Simulation summary

Crystal, Symmetry, Theory, Result
cesium samarium cadmium telluride CsSmCdTe3, #63, r2SCAN+rVV10, n(Cs 5p) per atom summed over filled states 6.0; barycentre of the filled part of the Cs 5p band referenced to the valence band edge Ev -8.45 eV; n(Sm 5d) per atom summed over filled states 1.9; n(Cd 4d) per atom summed over filled states 10; barycentre of the filled part of the Cd 4d band referenced to the valence band edge Ev -8.50 eV; n(Te 5s) per atom summed over filled states 1.8
PdAu3Al intermetallic, #12, r2SCAN meta-GGA, spectral reflectance R(λ) at 450 nm 55 %; spectral reflectance R(λ) at 550 nm 62 %; spectral reflectance R(λ) at 633 nm 69 %; spectral reflectance R(λ) at 650 nm 71 %
Ag5BiSe4, C2/m, r2SCAN meta-GGA, average partial charge on silver by Bader partitioning 0.31 e; average partial charge on bismuth by Bader partitioning 1.14 e; average partial charge on selenium by Bader partitioning -0.67 e
GeSc2S2Te2, Pmm2, HSE06 hybrid DFT, calculated minimum direct energy gap 0.757 eV